Simulation summary

Q: What does r2SCAN meta-GGA give for CTaTi2 in P21/m?
A: The volume is 14.5 Å³/atom.

Q: What does r2SCAN meta-GGA give for PtRu3Y2 in R-3m?
A: The interband ε2 (3 eV) is 16 and the interband ε2 (5 eV) is 6.9.

Q: What does r2SCAN meta-GGA give for BeCo2Ge in Fm-3m?
A: The colour CIELAB (L*) is 76, the colour CIELAB (a*) is 0.00, the colour CIELAB (b*) is 2 and the colour CIELAB (C*) is 2.

Q: What does r2SCAN meta-GGA give for Bi4Ti3O12 in Cc (at 300 K)?
A: The lattice thermal conductivity is 1.2 W/(m K), the isotopically pure lattice thermal conductivity is 1.2 W/(m K), the lattice thermal conductivity in 100 nm grains is 1.2 W/(m K), the lattice thermal diffusivity is 0.48 mm²/s, the isochoric heat capacity is 2.58 MJ/(m³ K) and the heat capacity weighted anharmonic linewidth percent of frequency is 7.7.